First-principles data

PtSe2(0001) surface (No. 166), terminated by Se over Pt, Se and Se, from the bulk band edges / HSE / CBM depth below vacuum 4.65 eV
Ag2HgSI2 (Cmc21), (100) surface, 20.3 Å film / sX-LDA / CBM depth below vacuum 4.52 eV
Ag2P2S11Ti2(101) surface (No. 62), terminated by 2 S over AgS, from the bulk band edges / HSE / CBM depth below vacuum 4.69 eV
SbSe2(001) surface (No. 12), terminated by Se over Sb, from the bulk band edges / HSE / CBM depth below vacuum 3.90 eV
Lu2SiO5 (P21/c), (001) surface, ending in O over half a plane of Lu2Si2O2, O, O and O, from the bulk band edges / r²SCAN / CBM depth below vacuum 2.84 eV
AgBaLaS3(011) surface (No. 63), terminated by Ag over S, from the bulk band edges / HSE / CBM depth below vacuum 3.42 eV
β-BiFeO3 (Pnma), (100) surface, 8.3 Å film / r²SCAN+rVV10 (remark: not the ground state) / CBM depth below vacuum 4.78 eV
Br6GeTlY, slab cut parallel to the (11-20) plane, about 14 Å thick (on the ordered crystal's own axes), with Cl for the outermost Br / GGA-PBEsol / CBM depth below vacuum 3.09 eV